Computed values

## VAuGa$_2$ (P4/mmm)
PET-OMat-S (machine-learned potential) results
lowest optical phonon at the zone centre (negative if imaginary): -31.03 cm⁻¹

## SrLa2O4 (Fd-3m), holes
HSE06 + spin-orbit coupling results
Seebeck coefficient at 600 K (doping 1e+18 per cm³): 850 μV/K
Seebeck coefficient at 600 K (doping 1e+19 per cm³): 652 μV/K
Seebeck coefficient at 600 K (doping 1e+20 per cm³): 454 μV/K
Seebeck coefficient at 600 K (doping 1e+21 per cm³): 257 μV/K